First-principles data

tetragonal Hf3Si in I4/mmm, tetragonal by r2SCAN → unit cell volume (8 atoms) 156.6 Å³
rhombohedral La2NF in R-3m, rhombohedral by r2SCAN → unit cell volume (hexagonal axes) 221.3 Å³, number of formula units Z 3
LaPt3 in Pm-3m by OFR2 → unit-cell volume 73.12 Å³, number of formula units Z 1, volume per atom 18.28 Å³
orthorhombic IrSn in Cmcm, orthorhombic by HSE06 → volume of the unit cell (Z = 4) 153.7 Å³
trigonal Zn5Te4Se in P3m1, trigonal by r2SCAN → unit cell volume 548.2 Å³, number of atoms in the cell 20, volume per atom 27.41 Å³
β-Zn2P2O7 in C2/m by HSE06 → unit cell volume (22 atoms) 239.1 Å³
tetragonal In4B4P2SbAs5 in I-42m, tetragonal by PET-OMAD-S (machine-learned potential) → unit cell volume 643.3 Å³, number of formula units Z 2, volume per atom 20.10 Å³
Mn3Co4Al in I4/mmm by r2SCAN → volume of the unit cell (Z = 2) 182.2 Å³, volume per atom 11.39 Å³